formula  functional  result
cubic VN(100) on TiO2(110) [P4_2/mnm]  r²SCAN+rVV10  shortest interatomic distance across the interface 2.01 Å; interface dipole -1.48 eV
tetragonal NbP(001) on cubic Si(111)  r²SCAN+rVV10  shortest interatomic distance across the interface 2.54 Å
cubic LaMg(100) on monoclinic As2Te3(100)  r²SCAN+rVV10  shortest interatomic distance across the interface 2.65 Å; interface dipole -1.86 eV
D022 NbGa3(001) on α-Bi2Ti4O11(100)  r²SCAN+rVV10  shortest interatomic distance across the interface 2.18 Å; interface dipole 0.54 eV
rock-salt MgO(100) on cubic C(100), coincidence cell 3  r²SCAN+rVV10  shortest interatomic distance across the interface 1.46 Å
cubic Cu3NbSe4(100) on half-Heusler VFeSb(100), coincidence cell 2  r²SCAN+rVV10  shortest interatomic distance across the interface 2.35 Å
Fm-3m TiN(100) on Fm-3m CsF(100)  r²SCAN+rVV10  shortest interatomic distance across the interface 2.37 Å; interface dipole 3.03 eV
fcc Cu(111) on tetragonal ZnCN2(110)  r²SCAN+rVV10  shortest interatomic distance across the interface 2.02 Å; interface dipole -0.471 eV